Simulation summary

## Sn3GeTe8 [P2/m]
rev-vdW-DF2 results
cell volume (12 atoms): 364.5 Å³